Computed values

r2SCAN gives the Au3SnSb2 (1 1 0) surface (space group I4/mmm) (terminated by Au3SnSb2 over Au3SnSb2) a surface energy per unit area of 0.48 J m-2.

PBEsol gives the (110) surface of Au8Ge (space group I4/mmm) (12.3 Å film) a surface energy per unit area of 1.11 J m-2.

r2SCAN+rVV10 gives the As2P2S7 (0 0 1) surface (space group P21/c) a surface energy per unit area of 0.18 J m-2.

r2SCAN+rVV10 predicts that the (10-14) surface of Y2NbC2 (space group P-3m1) has a surface energy per unit area of 1.97 J m-2.